Crystal & Space group & Theory & Enthalpy of formation [eV/atom] \\
\hline
SrLa2Ti3O10 & Cmcm & r²SCAN & -3.57 \\
rhombohedral Li₄Mg₂ON₂ & R3m & r2SCAN+rVV10 & -1.08 \\
Ra2ScPaO6 & Fm-3m & r2SCAN+rVV10 & -3.65 \\
rhombohedral Mo₂NH & R3̄m & PBEsol & -0.37 \\
tetragonal Lu₂CoGa₈ & P4/mmm & r²SCAN & -0.46 \\
hexagonal CuW₂N₃ & P6₃/mmc & r²SCAN & -0.41 \\
tetragonal Eu₃V₂O₇ & I4/mmm & r²SCAN & -3.10 \\
tetragonal Y₄Se₅ & I4/m & r²SCAN & -2.15 \\
trigonal Ga₂InP₃ & P3m1 & PET-MAD-S 1.6 (machine-learned potential) & -0.44 \\
tetragonal TaNbMo₂ & P4/mmm & PET-OMAD-S (machine-learned potential) & -0.14 \\
tetragonal Fr₂PoI₄Br₂ & I4/mmm & r²SCAN & -1.09 \\
NbTa2C3 & I4/mmm & PET-OMat-S (machine-learned potential) & -0.60 \\